First-principles data

Co₂PtNi [#123], -2.4% (001) biaxial strain, out-of-plane dimension fixed
functional: PBEsol+DMFT
coefficient of the T-linear term in the electronic heat capacity: 78.80 mJ/(mol K²)

RuRh [#59]
functional: PBEsol+DMFT
coefficient of the T-linear term in the electronic heat capacity: 5.920 mJ/(mol K²)

ordered Hf₀.₇₅Ti₀.₂₅N [#139]
functional: PBEsol+DMFT
coefficient of the T-linear term in the electronic heat capacity: 1.864 mJ/(mol K²)

Ta₂NiAl₃ [#194]
functional: PBEsol+DMFT
coefficient of the T-linear term in the electronic heat capacity: 4.422 mJ/(mol K²)

Fe5Si [P-62m], +1% biaxial strain in the (0001) plane, other dimensions held
functional: PBEsol+DMFT
coefficient of the T-linear term in the electronic heat capacity: 59.316 mJ/(mol K²)

Nb₂WCN₂ [#38], +4.5% [010]/[001] shear strain
functional: PBEsol+DMFT
coefficient of the T-linear term in the electronic heat capacity: 2.844 mJ/(mol K²)

RuIr3Co [C2/m]
functional: PBEsol+DMFT
coefficient of the T-linear term in the electronic heat capacity: 24.035 mJ/(mol K²)

ZrV2CuN [P4/mmm]
functional: PBEsol+DMFT
coefficient of the T-linear term in the electronic heat capacity: 12.045 mJ/(mol K²)

B20 CrGe [P213], at 9 GPa
functional: PBEsol+DMFT
coefficient of the T-linear term in the electronic heat capacity: 10.966 mJ/(mol K²)

Nb₂WS₆ [#12], freestanding sheet, 1-layer
functional: PBEsol+DMFT
coefficient of the T-linear term in the electronic heat capacity: 7.461 mJ/(mol K²)

V2NiRh [Cmcm]
functional: PBEsol+DMFT
coefficient of the T-linear term in the electronic heat capacity: 18.008 mJ/(mol K²)

NbPtSi (010) [#62], film 3.8 angstroms in thickness
functional: PBEsol+DMFT
coefficient of the T-linear term in the electronic heat capacity: 5.541 mJ/(mol K²)

NbAg₂ [#191], +2.25% [0001]/[11̄00] shear strain
functional: PBEsol+DMFT
coefficient of the T-linear term in the electronic heat capacity: 2.406 mJ/(mol K²)

Cs₃NaLa₂Ru₂O₁₂ [#115]
functional: PBEsol+DMFT
coefficient of the T-linear term in the electronic heat capacity: 46.06 mJ/(mol K²)

HfTiCoIn [#99]
functional: PBEsol+DMFT
coefficient of the T-linear term in the electronic heat capacity: 14.452 mJ/(mol K²)

Ru₂O₃ [#12], cell parameters taken from V₂O₃
functional: PBEsol+DMFT
coefficient of the T-linear term in the electronic heat capacity: 8.390 mJ/(mol K²)

Mo₂Ag₂CoAl₃ [#99]
functional: PBEsol+DMFT
coefficient of the T-linear term in the electronic heat capacity: 23.888 mJ/(mol K²)

La₂NiGa [#38]
functional: PBEsol+DMFT
coefficient of the T-linear term in the electronic heat capacity: 12.512 mJ/(mol K²)

Co₄Cu [#166]
functional: PBEsol+DMFT
coefficient of the T-linear term in the electronic heat capacity: 53.40 mJ/(mol K²)

La₂RuSi (112̄0) [#160], film 4.2 angstroms in thickness
functional: PBEsol+DMFT
coefficient of the T-linear term in the electronic heat capacity: 14.208 mJ/(mol K²)

Ti₂Co₃Ni₂Al₃ [#99], under uniaxial strain of +4.5% in the [100] direction, other dimensions fixed
functional: PBEsol+DMFT
coefficient of the T-linear term in the electronic heat capacity: 25.98 mJ/(mol K²)

NbSi4C5 [I-4m2]
functional: PBEsol+DMFT
coefficient of the T-linear term in the electronic heat capacity: 6.17 mJ/(mol K²)

IrRhCoAl₃ (110) [#99], film 4.2 angstroms in thickness
functional: PBEsol+DMFT
coefficient of the T-linear term in the electronic heat capacity: 36.624 mJ/(mol K²)

TiCoCu [#107], (001) biaxial strain, ε = +0.8%
functional: PBEsol+DMFT
coefficient of the T-linear term in the electronic heat capacity: 10.788 mJ/(mol K²)